Computed values

crystal  symmetry  theory  electronic dielectric constant  min. optical phonon freq. (Γ point) [cm⁻¹]  max. Gamma-point phonon frequency (incl. LO/TO splitting) [cm⁻¹]  average polar-mode frequency ⟨ω⟩ [cm⁻¹]  smallest principal static dielectric constant
ordered BaHf0.5Zr0.5O3  Fm-3m, no. 225  r2SCAN  4.41  43  808  139  44.6